According to r2SCAN+rVV10, Rb2S5 [P212121] has a bulk over shear modulus of 1.96, a longitudinal sound speed of 3.12 km/s, a transverse sound speed of 1.72 km/s, a mean sound speed of 1.91 km/s, a Debye temperature of 188 K and a minimum lattice thermal conductivity of 0.40 W/(m K).
At the RPBE level, lithium trivanadate [P21/m] (remark: the highest polar mode's) shows a TO phonon at Γ of 1003 cm⁻¹.
At the r2SCAN+U level, ScCoO3 [Pnma] shows a nearest neighbours (Co–O) of 1.91 Å and a nearest neighbours (Sc–O) of 2.07 Å.
At the r2SCAN with HSE06 band edges level, the NiBi2/AlN(0001) metal-semiconductor junction (remark: this method failed its lab check) shows an electron barrier of 2.08 eV and a hole barrier of 3.52 eV.
At the hybrid DFT (HSE06) level, GaAgCsFrF6 [F-43m] shows a calculated band gap of 4.84 eV.
According to DFT (r2SCAN), InCo2Nb2Sb [I-42d] has an energy above hull of 0.0 meV/atom, a cohesive energy of 4.81 eV/atom, a density of 8.62 g/cm³ and a formation energy with spin-orbit coupling of -0.264 eV/atom.
According to HSE06+SOC, holes in scandium thiophosphate [P-1] has a highest power factor over relaxation time (300 K) of 9.3 ×10¹⁰ W/(m K² s), a highest power factor over relaxation time (600 K) of 20 ×10¹⁰ W/(m K² s) and a highest power factor over relaxation time (900 K) of 27 ×10¹⁰ W/(m K² s).
According to DFT (r2SCAN), Cu2Mo [I4/mmm] has a density of states within about 0.2 eV of the Fermi level of 0.592 states/eV per atom and a mean Fermi velocity of 5.528 10⁵ m/s.
According to r2SCAN+rVV10, Co(IO3)2·4H2O [P21/c] has an electrons per atom (filled shells, O 2p) of 4.9 and a band centre from the valence band top (filled shells, O 2p) of -4.66 eV.
At the r2SCAN+rVV10 level, Zr3CrSe8 [R-3m] shows a calculated band gap of 0.00 eV.
At the DFT (r2SCAN) level, MoYN3 [C2/c] shows a hole Frohlich coupling of 1.40, a hole polaron binding of 93 meV, a hole polaron mass of 1.4 m_e and a mean longitudinal polar phonon of 66 meV.
According to hybrid DFT (HSE06), Cu on the Be site (Cu_Be) in BeCu2SiTe4 [I-42m] has a transition level above valence band (0/-1) of 0.04 eV and a transition level below conduction band (0/-1) of 0.78 eV.
According to DFT (r2SCAN), RbHB2P2O9 [P21/c] (at 600 K) has a cubic forces at classical thermal displacements percent of harmonic of 18, a four phonon percent of heat carrying phonons scattering of 30 and a tunnelling percent of conductivity of 73.
According to r2SCAN+rVV10 with HSE06 band edges, N substituting for Te (N_Te) in GaCuTeSe [Cc] has a transition level above valence band (0/-1) of 0.04 eV and a transition level below conduction band (0/-1) of 1.32 eV.
According to hybrid DFT (HSE06), Zr2VCo2IrGeBi2 [Imm2] has a calculated band gap of 1.29 eV.
According to DD-PBE0, NbLa3O7 [Cmcm] (+2.4% uniaxial strain along [010]) has a calculated band gap of 4.79 eV. Experimentally, unstrained NbLa3O7 (phase not stated) has a band gap of 3.9 eV (powder).